Calculated properties

Fe3Pt6NiAg2 in C2/m, no. 12 was studied in WC (remark: another spin order may be lower), where its net magnetic moment equals 12.86 μB per formula unit.